First-principles data

Calculations on triclinic Ag2CuPO4 in P1 with r2SCAN with spin–orbit coupling (remark: The undoped crystal's own electrons and holes change the coefficient by 10 μV/K or more up to 10¹⁹ per cm³ at 600 K and up to 10²⁰ at 900 K, and the second set's often at heavier doping and lower temperature too. Those values, of which some even have their sign reversed, hang on the gap, and on giving electrons and holes the same relaxation time. r2SCAN usually makes a gap too narrow. HSE06 gives these bands a gap of 1.60 eV) yield an intrinsic electrical conductivity divided by the relaxation time at 600 K of 0.016 ×10¹⁸ per Ω m s and an intrinsic electrical conductivity divided by the relaxation time at 900 K of 0.24 ×10¹⁸ per Ω m s.
Calculations on SrMgSn in Pnma with HSE06 with spin–orbit coupling yield a conductivity-to-relaxation-time ratio (undoped, a direction, 300 K) of 2.6 ×10¹⁸ per Ω m s, a conductivity-to-relaxation-time ratio (undoped, a direction, 600 K) of 4.7 ×10¹⁸ per Ω m s, a conductivity-to-relaxation-time ratio (undoped, a direction, 900 K) of 7.4 ×10¹⁸ per Ω m s, an intrinsic electrical conductivity in the b direction divided by the relaxation time at 300 K of 5.0 ×10¹⁸ per Ω m s, an intrinsic electrical conductivity in the b direction divided by the relaxation time at 600 K of 8.9 ×10¹⁸ per Ω m s and an intrinsic electrical conductivity in the b direction divided by the relaxation time at 900 K of 14 ×10¹⁸ per Ω m s.